Simulation summary

Crystal  Symmetry  Functional  Unit-cell volume (Z = 1) [Å³]  Volume per atom [Å³]
N2NbZr  P-6m2  r2SCAN  45.18  11.29